1. orthorhombic InTaO4 (indium tantalate) in Cmcm: r²SCAN reciprocal of the direction-averaged inverse hole effective mass 1.465 m_e
2. monoclinic S6 Tl2 U1 Y2 in C2/m: r²SCAN+rVV10 CBM effective mass 9.20 m_e
3. tetragonal Au1 Rh1 Ta2 in I4/mmm: r²SCAN absorption cross section per unit volume of a small sphere in water from 400 to 700 nm 15 μm²/μm³, absorption cross section per unit volume of a small sphere in water from 700 to 1350 nm 4.1 μm²/μm³
4. monoclinic Nb5 Se8 Sr1 in C2/m: r²SCAN NN Nb–Se separation 2.50 Å, NN Sr–Se separation 3.20 Å
5. tetragonal C1 Co2 Ga2 Ni4 in P4/mmm: r²SCAN NN Co–C separation 1.84 Å, NN Ni–C separation 1.86 Å, NN Ni–Ga separation 2.49 Å, closest Ni–Ni contact distance 2.49 Å
6. tetragonal Ba1 F1 Mn1 P1 in P4/nmm: r²SCAN average spin moment per Mn atom including induced moments 4.48 μ_B
7. rhombohedral Cu3 Na1 Se2 in R-3m, on the lattice of NaCu3Te2: r²SCAN density of states N(E) averaged over approximately E_F ± 0.2 eV 0.242 states/eV per atom
8. Zn0.25Cd0.5625Mg0.1875Se/MgSe on InP(001): HSE06 + spin-orbit coupling conduction band offset of MgSe with respect to Zn0.25Cd0.5625Mg0.1875Se 0.900 eV, valence band offset of Zn0.25Cd0.5625Mg0.1875Se with respect to MgSe 0.738 eV, calculated band gap E_g of Zn0.25Cd0.5625Mg0.1875Se 1.886 eV, calculated band gap E_g of MgSe 3.524 eV
9. HfRh/ZnTe(001) Schottky contact: r²SCAN with HSE06 band edges (remark: this method failed its lab check) n-type barrier height 0.70 eV, p-type barrier height 1.26 eV
10. 10H-ZnS in P63mc, at 600 K: r²SCAN force from third-order IFCs as % of that from second-order IFCs at classical thermal displacements 29, percentage of the inverse lifetime of heat-carrying phonons due to four-phonon collisions 30, 100 × κ_C/(κ_P + κ_C) 4
11. monoclinic Be1 Te2 Zn1(010) slab in Cm, 8.2 Å film: HSE06 calculated E_g 2.7 eV
12. Y4ZrAg5 in P4/mmm: r²SCAN atomic volume 23 Å³ per atom